Calculated properties

DFT-LDA run on perovskite Ti3AlC finished: conventional cell volume (5 atoms) = 69.22 Å³
DFT-LDA run on Ga1 In1 Sb2 (R-3m) finished: cell volume (hexagonal axes, 12 atoms) = 297.8 Å³